SnVO4 (space group I41md), temperature: 300
functional: Boltzmann equation in PET-OMat, on a structure that the potential relaxed and DFT didn't
remark: without scattering by spins
average κL at 300 K (MLIP, BTE): 9.00 W/m·K
largest eigenvalue of the κl tensor at 300 K (MLIP + BTE): 10.83 W/m·K
lowest directional lattice thermal conductivity at 300 K from the Boltzmann transport equation with a machine-learning interatomic potential: 8.09 W/m·K
max-to-min anisotropy ratio of the phonon thermal conductivity at 300 K from BTE calculations with a machine-learned force field: 1.34
mean phonon thermal conductivity κph at 300 K for isotopically pure material (Boltzmann transport, machine-learned force field): 9.09 W/m·K
a-axis lattice thermal conductivity at 300 K (BTE, machine-learned potential): 8.09 W/m·K

BaPdAgGa (space group R3m)
functional: DFT-r2SCAN
mean atomic volume: 25.1 A^3/atom

Nb2Pt3S8 (space group Pbam, No. 55)
functional: DFT-r2SCAN
ε∞: 11.5
ionic dielectric constant ε_ion: 2.19
real part of the refractive index: 3.39
optical anisotropy Δn: 0.516
reflectivity below the band gap: 0.296
electronic polarizability: 49.8 Å³ per formula unit

K2SnSbH (space group P2_1/m, No. 11)
functional: r²SCAN+rVV10
energy above the convex hull: 0.0 meV/atom
cohesive energy: 2.51 eV atom⁻¹
density: 3.40 g/cm^3
ΔEf with SOC: -0.422 eV atom⁻¹

Ag6HgF8 (space group R-3, No. 148)
functional: DFT-r2SCAN
theoretical direct band gap with SOC: 0.31 eV

C9H11Cl3N6Pt (space group P2_1/m, No. 11)
functional: r²SCAN+rVV10
mean Bader effective charge QB of Pt: 1.29 e
mean Bader effective charge QB of C: 0.30 e
mean Bader effective charge QB of N: -0.80 e
mean Bader effective charge QB of H: 0.20 e
mean Bader effective charge QB of Cl: -0.46 e

EuLu2Po4 (space group P2/m)
functional: r²SCAN+rVV10
4f orbital population per Lu atom (occupied states): 14
occupied Lu 4f band centre relative to EF: -6.10 eV
6p orbital population per Po atom (occupied states): 4.5
occupied Po 6p band centre relative to EF: -2.86 eV

mackinawite (ferrous sulfide), at a temperature of 600 K
functional: r²SCAN+rVV10
third- to second-order force ratio F3/F2 in percent at classical thermal displacements: 29
percent 4-phonon contribution to τ⁻¹ of heat-carrying phonons: 50
percentage of κ_lat carried by phonon coherences: 3

Nb8Pt (space group I4/mmm)
functional: DFT-r2SCAN
N_4d(EF) of Nb in states/(eV·Nb atom): 0.73
N_5d(EF) of Pt in states/(eV·Pt atom): 0.21

NbWIr2 (space group P4/mmm, No. 123)
functional: DFT-r2SCAN
product of resistivity and electron mean free path along the least favourable axis: 7.60 ×10⁻¹⁶ Ω m²

MgV3(P2O7)2 (space group P2_1/c, No. 14)
functional: r²SCAN+U
energy above the convex hull: 56 meV/atom
density: 3.62 g/cm^3

TiP2 (titanium diphosphide) (space group Pnma, No. 62)
functional: DFT-r2SCAN
phonon-limited resistivity along the most conductive direction at 300 K: 35.02 micro-ohm cm

Ca2CrO4 (space group Pna2_1, No. 33)
functional: r²SCAN+U
largest spin magnetic moment in an atom-centered sphere: 1.54 μB
min E(other magnetic orders) − min E(altermagnetic orders): -1.8 meV per magnetic atom

Ba2FeUS5 (space group Cmc2_1, No. 36)
functional: r²SCAN+rVV10
mean atomic volume: 25.8 A^3/atom

La2FeCo3 (space group Cmcm, No. 63)
functional: DFT-r2SCAN
mean atoms-in-molecules (AIM) basin volume for La: 20.6 Å3
mean atoms-in-molecules (AIM) basin volume for Co: 16.3 Å3
mean atoms-in-molecules (AIM) basin volume for Fe: 14.8 Å3

Tl2OsCl6 (thallium hexachloroosmate) (space group I4/mmm, No. 139)
functional: DFT-HSE06
theoretical band-gap energy: 1.46 eV

LaPd2Si (space group Pnma, No. 62)
functional: DFT-r2SCAN
real part of the dielectric function at 633 nm: 0.58
Im(ε) at 633 nm: 20

rock salt cesium chloride
functional: DFT-HSE06
theoretical minimum direct band gap: 6.32 eV
theoretical energy gap including spin-orbit interaction: 6.19 eV
measured: CsCl (Pm-3m): band gap 8.3 eV

CeVOTe2 (space group C2/m, No. 12)
functional: DFT-r2SCAN
elastic modulus c46: 13.8 GPa

MnPtCuZn (space group F-43m, No. 216)
functional: DFT-r2SCAN
density: 11.4 g/cm^3

DyAl (space group Pbcm, No. 57)
functional: DFT-r2SCAN
remark: metallic, and in good metals electrons carry most of the heat
κe (Wiedemann–Franz, 300 K): 10 W/m·K
ratio of bulk to shear moduli (K/G): 1.43
longitudinal acoustic velocity: 4.42 km s⁻¹
transverse wave speed cT: 2.66 km s⁻¹
Debye velocity: 2.94 km s⁻¹
Debye temp.: 308 K
minimum lattice thermal conductivity κ_min: 0.67 W/m·K

TaReS3Te (space group P3m1, No. 156)
functional: rVV10
lowest q = 0 optical phonon frequency ν_opt (minus sign if imaginary): 24.48 cm⁻¹

NaCo9Si4 (space group I4/mcm, No. 140)
functional: DFT-r2SCAN
mean atomic volume: 12.0 A^3/atom

LiMg2(OH)2F3 (space group P3m1), (0001) surface, against: CdTe
functional: HSE06, as a correction to r²SCAN+rVV10
surface ionization energy (HSE06): 5.83 eV
E_vac − EC (HSE06): -0.08 eV

W3MoSe4Te4 (space group Pm), +3% biaxial strain in the (001) plane
functional: r²SCAN+D3(BJ)
mean atomic volume: 24.6 A^3/atom

VP6O12 (space group R-3)
functional: DFT-r2SCAN
maximum local moment m_max: 0.07 μB
μ0M: 0.04 T
absolute DOS spin polarization at EF: 88 %

V2MnNiIr2Al2 (space group P-4m2, No. 115)
functional: DFT-r2SCAN
magnetic ordering (Curie) temperature: 567 K
MFA critical temperature Tc: 984 K
Curie-Weiss temperature θCW: -1490 K
width of the magnon spectrum: 388 meV

Hf5Co4Pd (space group P4/mmm, No. 123), (101) surface plane, 9.2 Å thick layer
functional: PBEsol+SOC
theoretical band-gap energy: 0.00 eV

Hf3Co2In3 (space group P-62m)
functional: DFT-r2SCAN
magnetic moment per atom: 0.00 μB/atom

Sc2TiN3 (space group I4/mmm, No. 139)
functional: DFT-r2SCAN
electron-phonon resistivity at 300 K: 19.0 micro-ohm cm

Ta2TiCo9 (space group P-3m1, No. 164)
functional: DFT-HSE06
enthalpy of formation: 0.20 eV atom⁻¹

RaSnO3 (space group Pm-3m, No. 221)
functional: r²SCAN + SOC
r²SCAN energy gap with spin-orbit interaction: 1.11 eV